Simulation summary

Calculations on VS (P63/mmc) with r²SCAN yield a convex hull distance ΔE_hull of 0.0 meV per atom, a cohesive energy (E_coh) of 5.13 eV/atom and a crystal density of 4.40 g/cm^3. Experimentally, it has a density of 4.89 g/cm³ (hexagonal, theoretical density).
With r²SCAN, we obtain for BaCaC2O6 (P21/m) a convex hull distance ΔE_hull of 0.0 meV per atom, a cohesive energy (E_coh) of 6.08 eV/atom and a crystal density of 3.70 g/cm^3. As measured, it has a density of 3.66 g/cm³ (barytocalcite).
With r2SCAN+U, we obtain for CaNi2F6 (P-31m) a convex hull distance ΔE_hull of 15 meV per atom and a crystal density of 3.95 g/cm^3.
With r2SCAN+rVV10, we obtain for RbTl2TmI6 (R3) (remark: 4f levels left out) a convex hull distance ΔE_hull of 41 meV per atom and a crystal density of 5.16 g/cm^3.
With r2SCAN+rVV10, we obtain for CuFrSb2S4 (C2/c) a convex hull distance ΔE_hull of 9 meV per atom, a crystal density of 4.92 g/cm^3 and an energy of formation including the spin-orbit interaction of -0.586 eV/atom.
Calculations on CeCmV2O8 (I-4m2) with r2SCAN+U yield a convex hull distance ΔE_hull of 2 meV per atom, a crystal density of 5.87 g/cm^3 and a total moment μ_tot of 8 μB per formula unit.
Calculations on InSbSe (Pm) with r2SCAN+rVV10 yield a convex hull distance ΔE_hull of 29 meV per atom, a cohesive energy (E_coh) of 3.12 eV/atom, a crystal density of 5.23 g/cm^3 and an energy of formation including the spin-orbit interaction of -0.407 eV/atom.
With r2SCAN+U, we obtain for Na6NiCl8 (Fm-3m) a convex hull distance ΔE_hull of 6 meV per atom and a crystal density of 2.33 g/cm^3.
Calculations on Sr3Li4Ge2N6 (C2/m) with r²SCAN yield a convex hull distance ΔE_hull of 0.0 meV per atom, a cohesive energy (E_coh) of 3.94 eV/atom and a crystal density of 4.46 g/cm^3.
With r²SCAN, we obtain for RuLu3O7 (Amm2) a convex hull distance ΔE_hull of 0.0 meV per atom, a cohesive energy (E_coh) of 6.56 eV/atom and a crystal density of 9.10 g/cm^3.
With r2SCAN+U, we obtain for Rb2VOF4 (Pna21) a convex hull distance ΔE_hull of 0.0 meV per atom and a crystal density of 3.96 g/cm^3.
With r²SCAN, we obtain for Sn2CuBa2F14 (C2/c) a convex hull distance ΔE_hull of 65 meV per atom, a cohesive energy (E_coh) of 4.47 eV/atom, a crystal density of 4.79 g/cm^3 and an energy of formation including the spin-orbit interaction of -3.059 eV/atom.
With r²SCAN, we obtain for GeO2 (I-42d) a convex hull distance ΔE_hull of 73 meV per atom, a cohesive energy (E_coh) of 4.93 eV/atom and a crystal density of 3.62 g/cm^3. In experiments on GeO2 (phase not stated), the density is 4.228 g/cm³ (298 K). In experiments on GeO2 (rutile, P42/mnm), the cohesive energy is 340.9 kcal/mol.
Calculations on K2TaBr2Cl4 (C2/m) with r2SCAN+rVV10 yield a convex hull distance ΔE_hull of 17 meV per atom, a cohesive energy (E_coh) of 3.84 eV/atom, a crystal density of 3.70 g/cm^3 and an energy of formation including the spin-orbit interaction of -1.792 eV/atom.
With r2SCAN+rVV10, we obtain for Pb2HF5 (Cmcm) a convex hull distance ΔE_hull of 134 meV per atom, a cohesive energy (E_coh) of 3.87 eV/atom, a crystal density of 4.90 g/cm^3 and an energy of formation including the spin-orbit interaction of -2.160 eV/atom.
With r2SCAN+rVV10, we obtain for CaH3SBr3 (Cm) a convex hull distance ΔE_hull of 10 meV per atom, a cohesive energy (E_coh) of 3.10 eV/atom and a crystal density of 3.04 g/cm^3.
Calculations on Ga2BaBr8 (P2/c) with r2SCAN+rVV10 yield a convex hull distance ΔE_hull of 0.0 meV per atom, a cohesive energy (E_coh) of 3.22 eV/atom and a crystal density of 3.98 g/cm^3.
Calculations on Ta3BiK4O12 (Im-3m) with r²SCAN yield a convex hull distance ΔE_hull of 20 meV per atom, a cohesive energy (E_coh) of 5.68 eV/atom, a crystal density of 6.99 g/cm^3 and an energy of formation including the spin-orbit interaction of -2.472 eV/atom.
With r²SCAN, we obtain for HfAc3Rb3O8 (R-3m) a convex hull distance ΔE_hull of 69 meV per atom, a cohesive energy (E_coh) of 5.74 eV/atom, a crystal density of 6.56 g/cm^3 and an energy of formation including the spin-orbit interaction of -2.941 eV/atom.
With r²SCAN, we obtain for ZnGeAsP (I212121) a convex hull distance ΔE_hull of 7 meV per atom, a cohesive energy (E_coh) of 3.15 eV/atom and a crystal density of 4.78 g/cm^3.
With r2SCAN+U, we obtain for RaMnS2O8 (C2/m) a convex hull distance ΔE_hull of 18 meV per atom, a crystal density of 4.32 g/cm^3 and an energy of formation including the spin-orbit interaction of -2.162 eV/atom.
With r2SCAN+rVV10, we obtain for C16H13N3S2 (P21) a convex hull distance ΔE_hull of 204 meV per atom, a cohesive energy (E_coh) of 5.11 eV/atom and a crystal density of 1.51 g/cm^3.
With r2SCAN+rVV10, we obtain for PbZn2Br6 (C2/c) a convex hull distance ΔE_hull of 34 meV per atom, a cohesive energy (E_coh) of 2.70 eV/atom, a crystal density of 4.83 g/cm^3 and an energy of formation including the spin-orbit interaction of -0.959 eV/atom.
Calculations on Np2Rb2O7 (Imma) with r²SCAN yield a convex hull distance ΔE_hull of 0.0 meV per atom, a cohesive energy (E_coh) of 5.62 eV/atom, a crystal density of 6.60 g/cm^3 and an energy of formation including the spin-orbit interaction of -2.921 eV/atom. Experimentally, Np2Rb2O7 (phase not stated) has a formation enthalpy of -2914 kJ/mol (298.15 K).